formula  symmetry  case  functional  remark  result
Cmcm Pd3S(001) on P42/nmc HfO2(100)  -  -  r2SCAN+rVV10  -  shortest film–substrate distance 2.13 Å
ordered Hf0.5Zr1.5TaN3  P-6m2, no. 187  -  r2SCAN+SOC  -  computed band gap E_g 0.0 eV
TmAgSe2  P212121, no. 19  -  r²SCAN  -  ΔE(VB1–VB2) 0.28 eV
La3Se2S  P-3m1, no. 164  neutral selenium on the sulfur site, 24-atom simulation cell, with respect to the elemental phases  PBEsol  -  formation enthalpy 0.5 eV
thiourea (CH4N2S)  Pnma, no. 62  -  r2SCAN+D4  -  directionally averaged hole effective mass (harmonic mean) 1.271 m_0
Sn3O4  Pbam  -  r²SCAN  -  Debye temperature (elastic) 240.6 K
C9H3Co2FO6  C2/c, no. 15  -  r2SCAN+rVV10  -  magnetic moment per atom 0.0 μ_B/atom
YBiSe3  P21/m  -  r2SCAN + spin-orbit coupling  The undoped crystal's own electrons and holes change the coefficient by 10 μV/K or more up to 10¹⁸ per cm³ at 900 K, and the second set's often at heavier doping and lower temperature too. Those values hang on the gap, and on giving electrons and holes the same relaxation time. r2SCAN usually makes a gap too narrow. HSE06 gives these bands a gap of 1.04 eV  intrinsic carrier concentration n_i at T = 600 K 1.6e+16 cm^-3; intrinsic carrier concentration n_i at T = 900 K 5.6e+17 cm^-3
PtTe2S6  C2/m  -  HSE06  -  computed minimum direct energy gap 1.29 eV; computed energy gap including spin-orbit interaction 1.14 eV; computed smallest direct gap including spin–orbit coupling (SOC) 1.25 eV
Ni3Ge2  R-3m  (0001) surface, 12.2 Å film  LDA  -  work function Φ 4.7 eV
Zr6AgAs2  P-62m  -  r²SCAN  -  real relative permittivity (n² − k²) at 633 nm 0.95; optical dielectric constant (imaginary part, 633 nm) 24
Na3Hg2PdO6  C2/m  -  r²SCAN  -  mean atomic volume 13 A^3/atom